With r2SCAN+rVV10, we obtain for Ti$_2$MoTe$_2$S$_4$ (R$\bar{3}$m, no. 166) a volume of the unit cell (hexagonal axes) of 1151 Å³ and a number of formula units Z of 6.

With DFT-r2SCAN, we obtain for RbGeI$_3$ (rubidium germanium iodide) (Pm$\bar{3}$m, no. 221) a volume of the unit cell (5 atoms) of 206.1 Å³.

Calculations on CaCo$_2$Ge$_2$ (Fmmm, no. 69) with DFT-HSE06 yield a volume of the unit cell (20 atoms) of 317.0 Å³ and a volume per atom of 15.85 Å³.

With HSE06+D3, we obtain for Ag$_2$Sn$_2$Te$_3$ (R$\bar{3}$m, no. 166) a volume of the unit cell (hexagonal axes) of 571.8 Å³ and a number of atoms in the cell of 21.

With DFT-HSE06, we obtain for ordered LiMg$_{0.5}$Zn$_{0.5}$H$_3$ (R3, no. 146) a volume of the unit cell (hexagonal axes, 30 atoms) of 265.7 Å³.

With DFT-PBEsol, we obtain for MnTaN (P4/nmm) a volume of the unit cell of 64.38 Å³, a number of formula units Z of 2 and a volume per atom of 10.73 Å³.

Calculations on SiC (silicon carbide) (Imm2, no. 44) with CHGNet 0.3.0 (machine-learned potential) yield a volume of the unit cell (12 atoms) of 130.3 Å³ and a volume per atom of 10.86 Å³.

With SevenNet-l3i5 (machine-learned potential), we obtain for pyrite-type iridium oxide a volume of the unit cell (Z = 4) of 120.2 Å³.

Calculations on Mg$_2$GeO$_4$ (magnesium orthogermanate) (Fddd, no. 70) with DFT-PBEsol yield a volume of the unit cell of 624.2 Å³ and a number of atoms in the cell of 56.

With PET-MAD-S 1.6 (machine-learned potential), we obtain for ordered Ba$_{0.5}$Sr$_{0.25}$Ca$_{0.25}$S (P2/m, no. 10) a volume of the unit cell of 232.9 Å³ and a number of atoms in the cell of 8.

Calculations on Ir (iridium) (Cmcm, no. 63) with optB86b-vdW yield a volume of the unit cell of 57.78 Å³ and a number of atoms in the cell of 4.

With PBE+D3, we obtain for Au3AgIn (P3m1) a volume of the unit cell of 101.9 Å³ and a number of formula units Z of 1.

Calculations on VOF2 (P2) with r2SCAN+U yield a volume of the unit cell of 201.1 Å³ and a number of formula units Z of 4.

Calculations on Ba4Hf2ZrTiS12 (I4mm) with TM yield a volume of the unit cell (40 atoms) of 960.3 Å³.

Calculations on SrIn2S4 (Cccm) with DFT-PBE yield a volume of the unit cell of 752.4 Å³, a number of formula units Z of 4 and a volume per atom of 26.87 Å³.

Calculations on BiAlPAs (R3m, no. 160) with r2SCAN+D3(BJ)-ATM yield a volume of the unit cell (hexagonal axes) of 649.8 Å³ and a number of atoms in the cell of 24.

With PET-OMAD-S (machine-learned potential), we obtain for ZrZn$_5$ (P2/m, no. 10) a volume of the unit cell (Z = 1) of 91.91 Å³ and a volume per atom of 15.32 Å³.

With PET-MAD-S 1.6 (machine-learned potential), we obtain for CaCdGa3 (I-4m2) a volume of the unit cell (Z = 2) of 209.0 Å³.

With r2SCAN+U, we obtain for KCrPO$_4$ (Pmn2$_1$, no. 31) a volume of the unit cell (14 atoms) of 212.9 Å³.

Calculations on Ta$_6$Fe$_5$Ru (Cmmm, no. 65) with DFT-r2SCAN yield a volume of the unit cell (24 atoms) of 351.4 Å³.

Calculations on V$_2$ZrCrN$_4$ (Pmmm, no. 47) with DFT-r2SCAN yield a volume of the unit cell of 79.74 Å³ and a number of formula units Z of 1.

With DFT-PBEsol, we obtain for KBS$_2$ (potassium metathioborate) (R3m, no. 160) a volume of the unit cell (hexagonal axes) of 233.4 Å³ and a number of formula units Z of 3.

With DFT-PBEsol, we obtain for CuHg2GaSe3S (Cc) a volume of the unit cell of 773.5 Å³ and a number of atoms in the cell of 32.

With DFT-r2SCAN, we obtain for TiNb5Co16Al2 (Fmmm) a volume of the unit cell (Z = 4) of 1149 Å³ and a volume per atom of 11.97 Å³.